[r²SCAN] InZnAsSe in R3m: mass density = 5.37 g/cc, energy above the lowest-energy combination of other phases = 48 meV/atom, atomization energy per atom = 2.89 eV per atom
[r2SCAN+rVV10] In₂(N₂H₆)F₈·2H₂O in P1̄: mass density = 3.40 g/cc, energy above the lowest-energy combination of other phases = 36 meV/atom, atomization energy per atom = 3.72 eV per atom
[r2SCAN+U+rVV10] copper chloride CuCl₃ in P1̄: mass density = 3.13 g/cc
[r2SCAN+rVV10] amorphous In₂₇.₈Zn₅.₂Hf₄Sn₂.₈O₆₀.₃ (remark: a learned potential made the glass): ρ = 7.082 g/cc, elastic modulus (E) = 112.868 GPa, avg. CN of cations = 5.646, average bond distance = 2.138 angstrom, per-atom formation energy = -1.986 eV per atom
[r²SCAN] NiCdMg₃Ca₂S₇ in R3m: mass density = 3.43 g/cc, energy above the lowest-energy combination of other phases = 74 meV/atom, atomization energy per atom = 4.08 eV per atom
[r2SCAN+U+rVV10] MnH₂I₄ in P1̄: mass density = 4.48 g/cc, DFT+SOC formation energy = -0.312 eV per atom
[r2SCAN+U] AlRuVO5 in P21/c: mass density = 5.56 g/cc, energy above the lowest-energy combination of other phases = 80 meV/atom, N(E_F) = 0.09 per eV per atom
[r²SCAN] CaBe2Ge2-type Ir₂YSi₂: mass density = 10.61 g/cc, energy above the lowest-energy combination of other phases = 28 meV/atom, atomization energy per atom = 6.69 eV per atom, N(E_F) = 0.44 per eV per atom
[r2SCAN+rVV10] amorphous Sn₂₀.₇Ga₈.₇W₄O₆₆.₆ (remark: a learned potential made the glass): ρ = 6.216 g/cc, elastic modulus (E) = 114.032 GPa, avg. CN of cations = 5.527, average bond distance = 2.011 angstrom, per-atom formation energy = -1.851 eV per atom
[r2SCAN+rVV10] lanthanum lead antimonide La₈Pb₅Sb in I4̄: mass density = 7.93 g/cc, energy above the lowest-energy combination of other phases = 4 meV/atom, atomization energy per atom = 4.64 eV per atom, N(E_F) = 0.83 per eV per atom
[r²SCAN] AlB2-type CrB₂: mass density = 5.199 g/cc, mean nearest-neighbour distance = 1.915 angstrom, cell parameter a = 2.981 angstrom, c-axis lattice parameter = 3.056 angstrom, average distance from the Cr site to its 12 nearest neighbors = 2.301 angstrom; vs experiment: density = 5.16 g/cm³ (AlB2 type, X-ray density), a = 2.969, c = 3.066 Å (θ, AlB2 type)
[r²SCAN] magnesium titanium nitride MgTi₂N₃ in C2/m: mass density = 4.67 g/cc, energy above the lowest-energy combination of other phases = -8 meV/atom, atomization energy per atom = 5.95 eV per atom, N(E_F) = 0.21 per eV per atom
[r²SCAN] HgAsP in Pna2₁: mass density = 6.75 g/cc, atomization energy per atom = 2.22 eV per atom
[HSE] Hf₃AsN₃ in P3̄1m: mass density = 9.73 g/cc, energy above the lowest-energy combination of other phases = 119 meV/atom
[r2SCAN+U] PtNiGeO₅ in P1̄: mass density = 7.58 g/cc, energy above the lowest-energy combination of other phases = 84 meV/atom
[r2SCAN+rVV10] amorphous Si92La8 oxynitride with 65% N (remark: a learned potential made the glass): ρ = 3.27 g/cc
[r²SCAN] vanadium manganese carbide VMnC in P4/mmm: mass density = 5.89 g/cc, energy above the lowest-energy combination of other phases = 124 meV/atom, atomization energy per atom = 5.47 eV per atom, N(E_F) = 0.63 per eV per atom
[r²SCAN] manganese telluride MnTe₂ in P3̄m1: mass density = 6.29 g/cc, energy above the lowest-energy combination of other phases = 2 meV/atom, N(E_F) = 0.41 per eV per atom; vs experiment: MnTe2 (Pa-3): density = 6.15 g/cm³ (from lattice constant)
[r2SCAN+rVV10] amorphous Ta₂₁.₇Hf₅.₇Al₂.₇O₆₉.₈ (remark: a learned potential made the glass): ρ = 7.749 g/cc, elastic modulus (E) = 105.672 GPa, avg. CN of cations = 5.775, average bond distance = 1.987 angstrom, per-atom formation energy = -3.155 eV per atom
[r²SCAN] Na2PdO2 in Immm: mass density = 4.57 g/cc, energy above the lowest-energy combination of other phases = -77 meV/atom, atomization energy per atom = 3.63 eV per atom; vs experiment: Na2PdO2 (orthorhombic): density = 4.6 g/cm³ (X-ray density, X-ray diffraction)
[r2SCAN+U] Co₃Ni₃Te₂O₁₆ in Cm: mass density = 5.82 g/cc
[r²SCAN] TiCuSn in P63mc: mass density = 7.59 g/cc, energy above the lowest-energy combination of other phases = 8 meV/atom, atomization energy per atom = 4.18 eV per atom, N(E_F) = 0.39 per eV per atom
[r2SCAN+rVV10] GaS2 in Cc: mass density = 3.33 g/cc, energy above the lowest-energy combination of other phases = 142 meV/atom, atomization energy per atom = 3.60 eV per atom
[r²SCAN] In3AsO7 in C2221: mass density = 7.06 g/cc
[r2SCAN+rVV10] h-BN in P6₃/mmc: mass density = 2.33 g/cc, energy above the lowest-energy combination of other phases = -1229 meV/atom, atomization energy per atom = 6.96 eV per atom; vs experiment: density = 2.25 g/cm³ (graphite-like, crystal specific gravity), cohesive energy = 6.6 eV per atom (hexagonal)
[r²SCAN] FeCoB glass (atomic ratio Fe:Co:B = 49:22:29) (remark: a learned potential made the glass): ρ = 7.452 g/cc, average number of nearest neighbors per atom = 12.05, average bond distance = 2.403 angstrom, per-atom formation energy = -0.023 eV per atom
[rev-vdW-DF2] V₃MoS₄Se₄ in P3m1: mass density = 5.187 g/cc, mean nearest-neighbour distance = 2.420 angstrom, cell parameter a = 3.244 angstrom, c-axis lattice parameter = 24.34 angstrom, average distance from the V site to its 6 nearest neighbors = 2.431 angstrom
[r²SCAN] hafnium gallium carbide Hf₃GaC₂ in P6₃/mmc: mass density = 11.61 g/cc, energy above the lowest-energy combination of other phases = -8 meV/atom, atomization energy per atom = 7.19 eV per atom, N(E_F) = 0.20 per eV per atom
[r2SCAN+rVV10] silver lead selenide Ag₃PbSe₄ in I4̄2m: mass density = 6.42 g/cc, energy above the lowest-energy combination of other phases = 140 meV/atom, atomization energy per atom = 3.03 eV per atom, N(E_F) = 0.52 per eV per atom
[r²SCAN] SrRu2Ge2 in I4/mmm: mass density = 7.50 g/cc, energy above the lowest-energy combination of other phases = -101 meV/atom, atomization energy per atom = 4.98 eV per atom, N(E_F) = 0.36 per eV per atom
[r²SCAN] vanadium nitride V₃N₂ in R3̄c: mass density = 6.18 g/cc, energy above the lowest-energy combination of other phases = 47 meV/atom, atomization energy per atom = 5.87 eV per atom, N(E_F) = 0.70 per eV per atom
[r²SCAN] scandium iridium cobalt germanide ScIrCoGe in F4̄3m: mass density = 10.61 g/cc, mean nearest-neighbour distance = 2.657 angstrom, cell parameter a = 6.135 angstrom, average distance from the Ge site to its 8 nearest neighbors = 2.657 angstrom